Computed values

Crystal  Symmetry  Case  Theory  Median mean free path of heat-carrying phonons [nm]  Median vg of heat-carrying phonons [km s⁻¹]  Median phonon scattering time for heat-carrying modes [ps]
rhombohedral Ti2FeNiSb2  R3m  at 600 kelvin  r2SCAN  40  3.1  11
tetragonal Zn2SiSe4  I-42m  at 300 kelvin  r2SCAN  96  2.2  40
rhombohedral zinc carbodiimide  R-3m  at 300 kelvin  r2SCAN  13  4.1  3.0
SrRuIrO6  P312  at 600 K  r2SCAN  11  2.3  4.6
rutile zinc(II) fluoride  -  at 300 kelvin  r2SCAN  12  2.7  4.0
HfTiSi2O8  I-4m2  at 600 K  r2SCAN  13  3.5  3.2
GaRuF6  R-3  at 300 K  r2SCAN  33  3.6  9.1
dolomite-type MgSn(BO3)2  -  at 300 kelvin  r2SCAN  58  4.0  13
CsPdF3  Pm-3m  at 300 K  r2SCAN  8.1  2.2  4.0
rhombohedral MnCrTi(PO4)3  R3c  at 600 kelvin  r2SCAN+U  16  3.8  3.5
tetragonal AgCu2VSe4  P-42m  at 600 kelvin  r2SCAN  43  1.5  23
Ba3MgUS6  R-3c  at 300 K  r2SCAN+rVV10  42  2.4  16
orthorhombic Sr2YFeO5  Cmc21  at 300 kelvin  r2SCAN+U  18  2.6  6.5
A15 V3Ir  Pm-3n  at 300 K  r2SCAN  65  2.7  32
orthorhombic Zr2O(AsO4)2  Cmce  at 300 kelvin  r2SCAN  11  2.9  2.9
monoclinic CrTiVSe4  Cm  at 300 kelvin  r2SCAN  37  2.5  14